| formula | symmetry | functional | remark | result |
|---|---|---|---|---|
| monoclinic FePtNi | C2, monoclinic | DFT (PBEsol) | - | magnetic moment 3.79 μB/formula unit |
| L10 NiFe | - | DFT (PBEsol) | - | magnetic moment 3.17 μB per formula unit |
| MgMnSe2 | P-4m2 | HSE06 hybrid DFT | - | magnetic moment 0.00 μB/formula unit |
| tetragonal ScTiGe | P4/nmm, tetragonal | DFT (PBE) | - | magnetic moment per formula unit 0.00 μB |
| monoclinic CaCuMgVSe4 | P21/m, monoclinic | r2SCAN meta-GGA | the magnetic order is undecided | net magnetisation 2.0 μB per formula unit |
| trigonal Fe5Si | P-3m1, trigonal | r2SCAN meta-GGA | - | total spin moment 12.5 μB/formula unit |
| La2Os3Rh | P63/mmc | r2SCAN meta-GGA | - | magnetic moment per formula unit 0.00 μB |
| CaAg4O3 | R-3m | r2SCAN meta-GGA | the magnetic order is undecided | magnetic moment 0.39 μB/formula unit |
| monoclinic CsFeCrCl6 | C2, monoclinic | r2SCAN+U+rVV10 | - | magnetic moment 0.00 μB per formula unit |
| rhombohedral MnCu3Al4 | R-3m, rhombohedral | r2SCAN meta-GGA | - | magnetic moment 0.00 μB per formula unit |
| CaMnTe2O8 | C2/m | SCAN+rVV10 | another spin order may be lower | net magnetic moment 3.0 μB per formula unit |
| monoclinic Li4Mn3FeAs4O16 | Pm, monoclinic | PBE+U | not the ground state | total magnetic moment per formula unit 19.00 μB |
| orthorhombic Sr4Pd3Ge | Pmm2, orthorhombic | r2SCAN meta-GGA | - | net magnetisation 0.00 μB per formula unit |
| rhombohedral Eu3Ni7B2 | R-3m, rhombohedral | r2SCAN meta-GGA | - | total magnetic moment 20.84 μB per formula unit |
| cubic LaP3N6 | Pa-3, cubic | r2SCAN meta-GGA | - | magnetic moment 0.00 μB per formula unit |
| orthorhombic Ca7Ge3O2 | Cmmm, orthorhombic | r2SCAN meta-GGA | - | net magnetisation 0.00 μB per formula unit |